## orthorhombic Pd2RhY3 [Cmmm]
r²SCAN results
mean Bader basin volume (Y): 15.2 Å³
mean Bader basin volume (Rh): 26.9 Å³
mean Bader basin volume (Pd): 26.5 Å³

## orthorhombic PtPd4Nb [Cmmm]
r²SCAN results
remark: metallic, and in good metals electrons carry most of the heat
bulk over shear modulus: 2.55
longitudinal sound speed: 4.93 km/s
transverse sound speed: 2.50 km/s
mean sound speed: 2.80 km/s
Debye temperature: 336 K
minimum lattice thermal conductivity: 0.90 W/(m K)

## SrO2 [C2/c], +1.5% shear strain between [010] and [001]
vdW-DF-cx results
remark: doubtful: the differences between the cells may be largely numerical noise or rounding
mean electron mass: 1.18 m_e

## lead(II) oxide/gallium selenide bilayer
r²SCAN+rVV10 with HSE06 band edges results
electron barrier from the lower sheet into the upper: 1.52 eV

## orthorhombic U2SiO8·2H2O [Fddd]
r²SCAN results
field gradient Vzz (Si): 2.33 ×10²¹ V/m²
field gradient's asymmetry (Si): 0.98

## Hf2ZrVN4 [P4mm]
HSE06 results
remark: not the ground state; doubtful
energy of formation: -1.71 eV/atom

## sulvanite-type copper tantalum sulfide, Cu_i center
r²SCAN with HSE06 band edges results
remark: further charges may be stable
zero phonon line (hole capture at charge 0): 2.13 eV
relaxation energy (hole capture at charge 0): 0.08 eV
emission peak if radiative (hole capture at charge 0): 2.05 eV
emission width at 300 K (hole capture at charge 0): 0.15 eV

## tetragonal InAg2MgBa [I-4m2]
r²SCAN results
mean Bader basin volume (Ba): 28.8 Å³
mean Bader basin volume (Mg): 9.8 Å³
mean Bader basin volume (Ag): 32.0 Å³
mean Bader basin volume (In): 30.4 Å³

## orthorhombic strontium zincate [Pnma], F_O center, Wyck. 4c, x/a = 0.26, y/b = 0.25, z/c = 0.46
HSE06 results
remark: further charges may be stable
transition level above valence band (+1/-1): 3.77 eV
transition level below conduction band (+1/-1): 0.08 eV

## Pm-3m LaZn(111) on a Pn-3m SiC2N4(111) substrate
r²SCAN+rVV10 results
shortest distance across: 2.71 Å

## trigonal RuLiCs2Br6 [P-3m1]
HSE06 results
computed band gap: 1.97 eV

## tantalum(IV) sulfide, two-dimensional (2D) nanosheet
rev-vdW-DF2 results
work function: 6.12 eV